Calculated properties

We ran r2SCAN+rVV10 on TaRu(101)/K(110) and found that its work of separation is 1.15 J/m², its shortest distance across is 3.23 Å and its contact potential is 2.21 eV. We ran r2SCAN+rVV10 on Mo(100)/monoclinic HfZrO4(001) [ferroelectric hafnia (100)] (remark: this method failed a lab check: work of separation) and found that its work of separation is 2.43 J/m². We ran r2SCAN+rVV10 on Co2MnSi(110)/LaMg(110), lattice match 2 and found that its work of separation is 2.69 J/m², its shortest distance across is 2.58 Å and its contact potential is 1.41 eV. We ran r2SCAN+rVV10 on R-3m NaInSe2(10-14) on P-3m1 La2O2Se(01-11) and found that its work of separation is 0.81 J/m², its shortest distance across is 2.27 Å and its interface dipole is 0.68 eV.